Formula; Symmetry; Method; Cv (T = 50 K) [J/(mol K)]; Cv (T = 100 K) [J/(mol K)]; Cv (T = 200 K) [J/(mol K)]; Cv (T = 298 K) [J/(mol K)]; Cv (T = 600 K) [J/(mol K)]; Cv (T = 1000 K) [J/(mol K)]
FeAs2O6; #12; r2SCAN+U; 14.4; 48.6; 111.6; 153.9; 201.6; 216.0